Computed values

When orthorhombic Ge4Hf5 [Pnma] (at 600 K) is calculated with DFT-r2SCAN, the cubic forces at classical thermal displacements percent of harmonic is 19, the four phonon percent of heat carrying phonons scattering is 6 and the tunnelling percent of conductivity is 13.
When tetragonal Hf2SnTa [P4/mmm] is calculated with DFT-r2SCAN, the quadrupole coupling size (Ta) is 2052 MHz, the highest NQR line (Ta) is 440 MHz, the field gradient Vzz (Sn) is -1.52 ×10²¹ V/m² and the field gradient's asymmetry (Sn) is 0.00.